Computed values

DFT (PBEsol) predicts that ZrTiC2 [Pmmn] has a volume of the unit cell of 90.76 Å³ and a number of formula units Z of 2.
r2SCAN meta-GGA predicts that CdHgTe2 [R3m] has a unit cell volume (hexagonal axes) of 424.9 Å³ and a number of atoms in the cell of 12.
DFT (PBEsol) gives rock-salt GaN a unit cell volume (8 atoms) of 75.29 Å³.
rev-vdW-DF2 predicts that triclinic AlHgBr4 [P-1] has a cell volume V of 373.1 Å³ and a number of atoms in the cell of 12.
PET-OMat-S (machine-learned potential) gives hexagonal Ge3C [P-6m2] a cell volume (8 atoms) of 145.1 Å³.
DFT (PBE) predicts that orthorhombic LaSCl [Pnma] has a cell volume (Z = 4) of 290.6 Å³.
DFT (PBEsol) gives monoclinic Fe4Mo3NbTi4 [P2/m] a cell volume (12 atoms) of 171.3 Å³.
DFT (PBEsol) gives chalcopyrite ZnSiAs2 a volume of the unit cell (16 atoms) of 340.6 Å³.
PET-OMat-S (machine-learned potential) gives orthorhombic InBa [Cmcm] a unit cell volume (Z = 8) of 604.9 Å³.
HSEsol gives monoclinic AlGa2NAs2 [Cm] a volume of the conventional unit cell (12 atoms) of 221.0 Å³ and a volume per atom of 18.41 Å³.
DFT (PBEsol) predicts that orthorhombic AgYBaS2Te [Cmcm] has a unit-cell volume of 658.9 Å³ and a number of formula units Z of 4.
r²SCAN+rVV10 gives Hg2Cd2ZnSe5 [I-4m2] a unit cell volume of 546.8 Å³ and a number of formula units Z of 2.
OFR2 gives tetragonal BiVNb2 [P4/mmm] a cell volume V of 73.15 Å³ and a number of formula units Z of 1.
r²SCAN+rVV10 predicts that tetragonal NbTl2OF5 [I4mm] has a unit-cell volume of 318.1 Å³ and a number of formula units Z of 2.
PET-OMat-S (machine-learned potential) gives monoclinic SnAuAgBaSe4 [C2] a unit cell volume (16 atoms) of 481.8 Å³.
HSE06+D3(BJ) gives rhombohedral VS2H [R3m] a conventional cell volume (hexagonal axes) of 145.4 Å³ and a number of formula units Z of 3.
rev-vdW-DF2 predicts that tetragonal SnZnSe2 [P4mm] has a volume of the conventional unit cell of 421.4 Å³ and a number of atoms in the cell of 16.
r2SCAN meta-GGA gives trigonal CsBO3H3Cl [P3] a unit cell volume of 149.8 Å³ and a number of formula units Z of 1.
HSE06+D3 predicts that monoclinic Hf2TeOH2Br2 [Pm] has a conventional cell volume of 154.2 Å³ and a number of formula units Z of 1.
r2SCAN meta-GGA gives triclinic GaAlIn2Se4 [P1] a unit cell volume (8 atoms) of 223.4 Å³.
r2SCAN meta-GGA gives monoclinic PbRbAsO4 [P21/m] a volume of the unit cell (14 atoms) of 272.9 Å³.
r2SCAN meta-GGA gives orthorhombic Al3AuRu2 [Cmmm] a cell volume V (Z = 2) of 166.6 Å³.
DFT (PBEsol) gives monoclinic BiBaO3 [C2/m] a unit cell volume (Z = 4) of 327.7 Å³.
DFT (PBE) gives wurtzite CuH a volume of the conventional unit cell (Z = 2) of 32.52 Å³.
BEEF-vdW predicts that tetragonal HgAg2Sc3 [P4/mmm] has a volume of the unit cell of 127.5 Å³ and a number of atoms in the cell of 6.
r2SCAN meta-GGA gives triclinic Al4NaCs3O8 [P-1] a cell volume V of 567.0 Å³ and a number of atoms in the cell of 32.
DFT (PBEsol) gives trigonal AlIn2NSb2 [P3m1] a cell volume V of 153.2 Å³, a number of formula units Z of 1 and a volume per atom of 25.53 Å³.
OFR2 predicts that triclinic AlPTeSe3 [P1] has a cell volume of 164.9 Å³ and a number of formula units Z of 1.
rVV10 predicts that orthorhombic ZrGeSSe3 [Cmc21] has a conventional cell volume of 596.0 Å³ and a number of atoms in the cell of 24.
DFT-LDA gives GaGe2InTe5 [P3m1] a conventional cell volume of 241.8 Å³ and a number of formula units Z of 1.
PET-OMATPES (a learned potential that was trained on r²SCAN), at its own relaxed structure and not DFT's predicts that β-FeSO4 has a conventional cell volume of 280.8 Å³ and a number of atoms in the cell of 24.
r2SCAN meta-GGA predicts that orthorhombic SnZr6Sb [Amm2] has a cell volume of 355.8 Å³ and a number of formula units Z of 2.